Nb4InC2P (space group P-6m2), S(P), 1 in 4 by hybrid DFT (HSE06) → electronic density of states near the Fermi level (within about 0.4 eV) 0.338 states/eV per atom
LiSiB (space group F-43m) by DFT (r2SCAN) → formation energy from the elements -0.18 eV/atom
Nb0.25Cr0.75B2 (space group P6/mmm), random alloy by DFT (r2SCAN) → average magnitude of the local Cr spin moment (atomic spheres) 2.06 μB
TiVMoRh (space group P4mm) by DFT (r2SCAN) → energy width ΔE of the hyperbolic window 0.00 eV, mean imaginary part of the interband dielectric function from 800 to 2500 nm 64